Computed values

crystal  symmetry  theory  result  experiment
Tb5AsS5  C2/m, No. 12  r²SCAN  ρ 6.50 g/cm^3; E_compound − E_competing phases 3 meV per atom; total density of states (TDOS) at E_F 0.25 per eV per atom  -
ordered Ba0.8Sr0.2  R-3m, No. 166  r²SCAN  ρ 3.23 g/cm^3  -
Ni7SbAs2  I4/mmm  r²SCAN+rVV10  ρ 8.84 g/cm^3; E_compound − E_competing phases 25 meV per atom; cohesive energy 4.52 eV/atom; total density of states (TDOS) at E_F 0.65 per eV per atom  -
potassium cadmium telluride (K12Cd6Te11)  Cm, No. 8  r²SCAN+rVV10  ρ 3.88 g/cm^3; E_compound − E_competing phases 38 meV per atom; cohesive energy 2.58 eV/atom  -
trisodium phosphate  I-42m, No. 121  r²SCAN  ρ 2.52 g/cm^3; E_compound − E_competing phases 37 meV per atom; cohesive energy 4.58 eV/atom  Na3PO4 (P-421c): cohesive energy = 3550.7 kJ/mol (298 K)
Mg3SnP2Se2  Pmn21  r²SCAN+rVV10  ρ 3.32 g/cm^3; E_compound − E_competing phases 125 meV per atom; cohesive energy 3.49 eV/atom  -
Zr5O2  C2/c  r²SCAN  ρ 6.77 g/cm^3; E_compound − E_competing phases 6 meV per atom; cohesive energy 6.59 eV/atom; total density of states (TDOS) at E_F 0.34 per eV per atom  -
zinc monoantimonide  Pnnm, No. 58  r²SCAN  ρ 6.06 g/cm^3; cohesive energy 2.08 eV/atom  ZnSb (orthorhombic, Pbca): density = 6.41 g/cm³ (specific gravity)